1. Ni3Ga in I4/mmm: r2SCAN+rVV10+SOC average vF 1.781 10⁵ m/s
2. CsCl-type iron monosilicide, biaxial ε∥ = +2%, (111) plane: r2SCAN meta-GGA (remark: doubtful) average vF 1.449 10⁵ m/s
3. L12 Pt3Ag in Pm-3m, -1% uniaxial strain along [110]: WC+SOC average vF 3.626 10⁵ m/s
4. NiPt in Pmmn, orthorhombic, ε_[001] = -2%, uniaxial: DFT (PBEsol) (remark: doubtful) average vF 2.564 10⁵ m/s
5. AlPt3 in P-6m2, hexagonal, in the unit cell of Au3Al: HISS (remark: doubtful) average vF 8.453 10⁵ m/s
6. 1T-SiTe2 in P-3m1, on the lattice of AsTe2: HSE06 hybrid DFT (remark: doubtful) average vF 7.153 10⁵ m/s
7. SnSrZn in P-6m2, hexagonal: DFT (PBEsol) (remark: doubtful) average vF 4.349 10⁵ m/s
8. AsHgSb in P3m1, trigonal: PBEsol+D3(BJ) (remark: doubtful) average vF 8.450 10⁵ m/s